Simulation summary

| compound | symmetry | theory | density of states at the Fermi energy [per eV per atom] |
|---|---|---|---|
| K2U2HfS6 | C2/m | r²SCAN+rVV10 | 0.078 |
| Sc3Au4Sn4 | Immm | r2SCAN meta-GGA | 0.29 |
| HfTi2Ge | Cmcm | r2SCAN meta-GGA | 0.69 |
| Ti3NiIr2Zn2Al | Amm2 | r2SCAN meta-GGA | 0.65 |
| Zr4PdGa | P4/mcc | r2SCAN meta-GGA | 0.73 |
| Y4AuC2S | P-6m2 | r2SCAN meta-GGA | 0.39 |
| Pd5InSe2 | I4/mmm | r²SCAN+rVV10 | 0.45 |
| Zr2PtAl3 | R-3m | r2SCAN meta-GGA | 0.29 |
| NbVPd2 | P4/mmm | r2SCAN meta-GGA | 0.73 |
| TiRhAs | Pnma | r2SCAN meta-GGA | 0.14 |
| Nb14WGa | P4/mmm | r2SCAN meta-GGA | 1.14 |
| CuAg6Au5 | Immm | r2SCAN meta-GGA | 0.26 |
| LaPd2BiSb | P4/nmm | r2SCAN meta-GGA | 0.50 |
| CoSn6Sb | C2/m | r2SCAN meta-GGA | 0.36 |
| MnAu3Zn5 | P6_3/mcm | r2SCAN meta-GGA | 0.22 |
| LaPdAgSn2 | I-4m2 | r2SCAN meta-GGA | 0.38 |